r2SCAN with HSE06 band edges run on monoclinic Mg₂Ge₃O₈ (C2/m, monoclinic), Ge_Mg, defect formation energy minimized over growth conditions (remark: further charges may be stable) finished: midgap formation energy = 0.17 eV
MACE-MPA-0 (machine-learned potential) run on orthorhombic SrPbSi (Pnma, orthorhombic) finished: Hill-averaged shear modulus GH = 11.96 GPa, Hill-averaged Young's modulus = 32.63 GPa, Voigt-Reuss-Hill Poisson ratio ν_VRH = 0.364, longitudinal sound velocity vl (polycrystalline) = 2.998 km/s, polycrystalline transverse sound velocity = 1.386 km/s, elastic Debye temperature θD = 151.8 K
DFT-r2SCAN run on rhombohedral Tl₂Zn₃TcF₁₂ (R3̄m, rhombohedral) finished: mean Tl Bader volume = 34.2 Å3, mean Zn Bader volume = 8.6 Å3, mean Tc Bader volume = 10.4 Å3, mean F Bader volume = 14.8 Å3
r2SCAN with HSE06 band edges run on beta-Li₃PO₄ (Pmn2₁, orthorhombic), Oᵢ, defect formation energy minimized over growth conditions finished: midgap formation energy = 3.59 eV
DFT-r2SCAN run on Sr2Pt3AuGe4 (P-4m2) finished: real part of the dielectric function at 633 nm = -9.5, dielectric loss factor ε″ at 633 nm wavelength = 14
r2SCAN+rVV10 run on orthorhombic DySBr (Pmmn, orthorhombic) finished: average on-site force constant of Dy = 143 N/m, average on-site force constant of S = 119 N/m, average on-site force constant of Br = 64 N/m
r2SCAN+rVV10 with HSE06 band edges run on rhombohedral NaDySe₂ (R3̄m, rhombohedral), Dy_Na (remark: further charges may be stable; 4f levels left out) finished: ε(+/2+) − Ev = 2.46 eV, Ec − ε(+/2+) = 0.16 eV, ε(0/+) − Ev = 2.58 eV, donor ionization energy (0/+) = 0.04 eV
DFT-r2SCAN run on orthorhombic FeCo₂Pt₃ (Cmmm, orthorhombic) finished: zz component of the Fe electric-field-gradient tensor in its principal axis system = -1.69 ×10²¹ V/m²
DFT-r2SCAN run on tetragonal ScNi₂Sn₃ (I4/mmm, tetragonal) finished: Sn 5p electron count per atom (filled states) = 2.9, Sn 5p-band center vs. EF (occupied states) = -3.32 eV
r2SCAN+rVV10 run on monoclinic TaGaOCl₄ (C2, monoclinic), free-standing 2D crystal, 1L finished: mean NN distance = 2.304 Å, thickness excluding van der Waals radii = 3.342 Å, lattice constant a = 3.870 Å, unit cell dimension b = 7.042 Å
DFT-r2SCAN run on γ-TaON, for T = 600 K finished: lattice component of thermal conductivity (κl) = 4.4 W/m·K, isotope-pure lattice thermal conductivity (LTC) = 4.4 W/m·K, lattice thermal conductivity κL for 100 nm grains = 3.3 W/m·K, phonon thermal diffusivity Dph = 1.6 mm²/s, ρc_v = 2.81 MJ/(m³ K), heat-capacity-weighted anharmonic linewidth (% of frequency) = 4.6
r2SCAN+U run on rhombohedral CoSc₂TiO₆ (R3, rhombohedral) finished: largest on-site spin moment (sphere-integrated) = 2.57 Bohr magnetons